{"compound": "monoclinic Y6SiS5", "space_group": "C2/m", "system": "Bi(Y) (site 1 of 2), 1/18 substitution", "method": "DFT-r2SCAN", "substitution energy [eV]": 4.0}
{"compound": "trigonal tantalum nitride (Ta2N)", "space_group": "P-31m", "system": "Pb(Ta), 1/18 substitution", "method": "DFT-r2SCAN", "substitution energy [eV]": 4.9}